Calculated properties

Within PET-MAD-S 1.6 (machine-learned potential), NiAl3 in P63/mmc, No. 194 is found to have a volume per atom of 14.2 Å3/atom. Within SG4, NiPtCuAl3 in Pmm2, No. 25 is found to have a volume per atom of 15.8 Å3/atom. Within r²SCAN+rVV10, La3SnTe2 in Immm, No. 71 is found to have a volume per atom of 34.5 Å3/atom. Within r2SCAN, TaCoRuCu in Pmmm, No. 47 is found to have a volume per atom of 13.3 Å3/atom.